r2SCAN+rVV10 with HSE06 band edges gives Fm-3m HfN(100) on I41/amd ScVO4(110) (remark: this method failed a lab check: a barrier's change between two metals on one substrate) an electron Schottky barrier of 0.36 eV and a hole Schottky barrier of 3.78 eV. r2SCAN with HSE06 band edges gives the AlAs(110)–Au2Ga interface (remark: this method failed its lab check) an electron Schottky barrier of 1.12 eV and a hole Schottky barrier of 0.88 eV. r2SCAN with HSE06 band edges gives Eu on CdTe(001) (remark: this method failed a lab check: a barrier's change between two contacts on one III–V crystal; this method failed a lab check: a barrier's change between two nitrides or other such compounds on Si or Ge) an electron Schottky barrier of 0.08 eV and a hole Schottky barrier of 1.16 eV. r2SCAN with HSE06 band edges gives the Cd2SeTe(110)–Sr interface (remark: this method failed a lab check: a barrier's change between two contacts on one III–V crystal; this method failed a lab check: a barrier's change between two nitrides or other such compounds on Si or Ge) an electron Schottky barrier of -0.496 eV and a hole Schottky barrier of 1.59 eV.